First-principles data

Calculations on hexagonal Ti₂NbB₆ [P6/mmm, hexagonal] with DFT-r2SCAN yield a resistivity × MFP, worst axis of 9.95 ×10⁻¹⁶ Ω m².